DFT results

Cs2AcPuO6 in Fm-3m, #225 by r²SCAN+U => largest sphere-integrated spin magnetisation 1.31 μ_B
SrYPt2 in P4/mmm, #123 by r2SCAN => hyperbolic bandwidth 0.00 eV, mean imaginary part of the interband dielectric function from 800 to 2500 nm 13
Ba3In(BO3)3 in R-3, #148, Be replacing B by derived from HSE06, and from the study of a defect (r²SCAN, against HSE06's band edges) => depth of the dopant acceptor level from the nearest band edge 1.32 eV
KV5S8 in Cm by r2SCAN => bulk modulus K 64 GPa
Mn3C in Pnma, #62 by r2SCAN => vibrational free energy F_vib at T = 50 K 50 meV per atom, vibrational free energy F_vib at T = 100 K 49 meV per atom, vibrational free energy F_vib at T = 200 K 38 meV per atom, vibrational free energy F_vib at T = 298 K 18 meV per atom, vibrational free energy F_vib at T = 600 K -82 meV per atom, vibrational free energy F_vib at T = 1000 K -272 meV per atom
Ag3In2GaO6 in C2/m, #12 by HSE06 => average bond length from In to its 6 closest atoms 2.173 angstrom, average bond length from Ga to its 6 closest atoms 2.015 angstrom
Y4ZrAl5 in P4/mmm, #123 by r2SCAN => formation energy per atom -0.4 eV/atom
AgTeSe2 in P4/mmm, #123 by r²SCAN+rVV10 => Se 4p electron count per atom (filled states) 4.5, occupied Se 4p band center relative to the Fermi level -3.38 eV